BaAgNbS4 [P21/m] was studied in r2SCAN+rVV10, where its shear modulus equals 13.4 GPa, its Young's modulus E equals 35.0 GPa, its Poisson's ratio equals 0.31, its crystallographic density D_x equals 4.33 g/cm3, its inverse volume compressibility equals 27.0 GPa and its universal anisotropy equals 2.4.
Sc3Hf3NbN8 [R-3m] was studied in r2SCAN, where its shear modulus equals 165 GPa, its Young's modulus E equals 397 GPa, its Poisson's ratio equals 0.20, its crystallographic density D_x equals 8.08 g/cm3, its inverse volume compressibility equals 221 GPa and its universal anisotropy equals 0.03.